{"compound": "FeCoF₆", "space_group": "R3̄", "method": "PBEsol", "C13 [GPa]": 18.26, "C33 [GPa]": 94.56, "C44 [GPa]": 35.79, "largest local spin magnetic moment μ_spin [μ_B]": 3.801, "ν_VRH": 0.021, "polycrystalline P-wave velocity [km/s]": 3.963}
{"compound": "K₂Sn₂S₅", "space_group": "C2/c", "system": "conduction-band electrons", "method": "HSE06 + spin-orbit coupling", "largest ratio of power factor to scattering time at 300 K [×10¹⁰ W/(m K² s)]": 11, "largest ratio of power factor to scattering time at 600 K [×10¹⁰ W/(m K² s)]": 27, "largest ratio of power factor to scattering time at 900 K [×10¹⁰ W/(m K² s)]": 40}
{"compound": "SnRuS", "space_group": "P2₁/c", "method": "r2SCAN", "Vzz at the S nucleus [×10²¹ V/m²]": 2.24, "S quadrupolar asymmetry parameter ηQ": 0.23, "modulus of the sulfur nuclear quadrupole coupling e²Qq/h [MHz]": 3.75, "highest ν_NQR(S) [MHz]": 1.89}
{"compound": "AlPO₄", "space_group": "P1̄", "expt.": "AlPO4 (phase not stated): formation enthalpy = -1733.8 kJ/mol (single crystal, 298 K)", "method": "r2SCAN", "ΔEf [eV/atom]": -2.84}